Simulation summary

| Crystal | Symmetry | Method | Volume of the unit cell [Å³] | Number of atoms in the cell | Volume per atom [Å³] |
|---|---|---|---|---|---|
| Zn2HgTe3 | Imm2 | Stillinger-Weber (force field) | 360.7 | 12 | 30.06 |